Q: What does GFN1-xTB (tight binding) give for Pd₈Re (No. 139)?
A: The cell volume V is 286.4 Å³ and the number of atoms in the cell is 18.

Q: What does DFT (PBEsol) give for MgZn4SeS2Te2 (Cm)?
A: The cell volume V is 477.3 Å³, the number of formula units Z is 2 and the volume per atom is 23.86 Å³.

Task: estimate the SCAN+rVV10 result for As₃Be₄Cs (No. 123).
Answer: cell volume V 148.8 Å³ and number of formula units Z 1

Task: estimate the r2SCAN+rVV10 result for Mg₂PSb₃Sn₂ (No. 5).
Answer: cell volume V 505.6 Å³ and number of formula units Z 2

Q: What does r2SCAN+rVV10 give for AgIn₃Se₈Sn₂ (No. 160)?
A: The cell volume V (hexagonal axes, 42 atoms) is 1134 Å³.

Q: What does r2SCAN meta-GGA give for GeO₆Si₂ (No. 21)?
A: The cell volume V is 261.4 Å³ and the number of atoms in the cell is 18.

Q: What does r2SCAN meta-GGA give for Sc8N5 (R-3m)?
A: The cell volume V (hexagonal axes) is 567.5 Å³ and the number of formula units Z is 3.

Q: What does DFT-LDA give for AlIn₂N₄Sc (No. 166)?
A: The cell volume V (hexagonal axes) is 262.3 Å³ and the number of formula units Z is 3.

Task: estimate the r2SCAN meta-GGA result for Hf₃HgN (No. 221).
Answer: cell volume V (5 atoms) 86.45 Å³

Task: estimate the r2SCAN meta-GGA result for CdMn₂S₃ (No. 9).
Answer: cell volume V (Z = 4) 543.4 Å³

Q: What does r2SCAN meta-GGA give for NaLiZnS2 (P3m1)?
A: The cell volume V is 90.58 Å³ and the number of formula units Z is 1.

Q: What does r2SCAN meta-GGA give for ZrGe2 (Fddd)?
A: The cell volume V is 434.2 Å³ and the number of atoms in the cell is 24.

Q: What does r2SCAN50 give for Al₃As₂BiGaSb (No. 8)?
A: The cell volume V is 408.0 Å³ and the number of atoms in the cell is 16.

Q: What does DFT (PBEsol) give for O₆SnSr₂Zr (No. 127)?
A: The cell volume V (20 atoms) is 270.1 Å³.

Task: estimate the MACE-MPA-0 (machine-learned potential) result for Ga₂O₆SnZn (No. 146).
Answer: cell volume V (hexagonal axes) 326.4 Å³ and number of formula units Z 3

Task: estimate the MACE-MPA-0 (machine-learned potential) result for Ag₂Al₂Ga₄Mg₃ (No. 164).
Answer: cell volume V 212.6 Å³ and number of atoms in the cell 11

Q: What does r2SCAN+rVV10 give for K2AgVSe4 (Fddd)?
A: The cell volume V is 1790 Å³ and the number of atoms in the cell is 64.

Q: What does WC give for bismuth oxyselenide (No. 139)?
A: The cell volume V is 182.2 Å³ and the number of formula units Z is 2.

Task: estimate the r2SCAN meta-GGA result for LaMg₃Ni₂ (No. 12).
Answer: cell volume V (Z = 4) 485.8 Å³

Q: What does DFT (PBE) give for CGeSiSn (No. 156)?
A: The cell volume V (Z = 1) is 77.55 Å³ and the volume per atom is 19.39 Å³.

Q: What does PET-OMat-S (machine-learned potential) give for AgP₃Sn₂ (No. 9)?
A: The cell volume V (24 atoms) is 611.3 Å³.

Q: What does r2SCAN meta-GGA give for MgNbPt2 (P4/mmm)?
A: The cell volume V is 63.25 Å³ and the number of formula units Z is 1.

Q: What does r2SCAN+rVV10 give for GaGeNSr₂ (No. 11)?
A: The cell volume V is 230.4 Å³, the number of atoms in the cell is 10 and the volume per atom is 23.04 Å³.

Task: estimate the r2SCAN meta-GGA result for Ga₂InPSb₂ (No. 119).
Answer: cell volume V 332.5 Å³ and number of atoms in the cell 12

Task: estimate the PET-OMat-S (machine-learned potential) result for Au₈CdInSb₆ (No. 71).
Answer: cell volume V 757.3 Å³ and number of formula units Z 2

Q: What does DFT (PBE) give for GeAs3 (Im-3m)?
A: The cell volume V (8 atoms) is 161.7 Å³.

Q: What does DFT (PBEsol) give for CoGa₃Ge₂Sc₃ (No. 189)?
A: The cell volume V is 146.4 Å³ and the number of formula units Z is 1.

Q: What does r2SCAN meta-GGA give for H₄Na₂Pd (No. 139)?
A: The cell volume V is 180.1 Å³ and the number of atoms in the cell is 14.

Task: estimate the r2SCAN meta-GGA result for Be₂Na₄O₅Rb₂ (No. 136).
Answer: cell volume V 364.0 Å³ and number of formula units Z 2

Q: What does DFT (PBE) give for BaSrMn2O6 (P-6m2) (remark: not the ground state)?
A: The cell volume V is 134.6 Å³ and the number of formula units Z is 1.

Task: estimate the r2SCAN meta-GGA result for Pt₃Te₂ (No. 155).
Answer: cell volume V (hexagonal axes) 319.2 Å³, number of formula units Z 3 and volume per atom 21.28 Å³

Q: What does DFT-LDA give for InGaAlAs3 (P3m1)?
A: The cell volume V is 143.8 Å³ and the number of formula units Z is 1.